ScTe3 (space group P2_1/m) / r2SCAN+D4 / net magnetic moment: 0.00 μB per formula unit